{"compound": "W8Fe", "space_group": "I4/mmm", "method": "r2SCAN meta-GGA", "plasma frequency [eV]": 3.58, "rms Fermi velocity [×10⁵ m/s]": 5.00, "resistivity times mean free path [×10⁻¹⁶ Ω m²]": 20.8, "lowest plasma frequency [eV]": 3.52, "highest plasma frequency [eV]": 3.69, "resistivity times mean free path along best axis [×10⁻¹⁶ Ω m²]": 19.1}
{"compound": "Rb2Mg5As4", "space_group": "Cmcm", "system": "Sc replacing Mg (Sc_{Mg}), at (0, 0.36, 0.61), Wyckoff 8f, defect E_form minimized over allowed chemical potentials", "method": "r2SCAN+rVV10 with HSE06 band edges", "remark": "further charges may be stable", "formation energy with Fermi level in mid gap [eV]": 0.49}
{"compound": "ordered SrGe0.25Si0.75O4H2", "space_group": "P2", "method": "r2SCAN meta-GGA", "net magnetic moment [μB/atom]": 0.00}
{"compound": "CdGaSbSe", "space_group": "R3m", "system": "Ga-on-Cd antisite (Ga_{Cd})", "method": "HSE06 hybrid DFT", "transition level above valence band (+1/0) [eV]": 0.97, "transition level below conduction band (+1/0) [eV]": 0.00}